According to r2SCAN+rVV10, F-43m SiC(110) on Fm-3m PbSe(110) has a work of separation of 1.62 J/m², a shortest distance across of 2.33 Å and an interface dipole of 0.824 eV.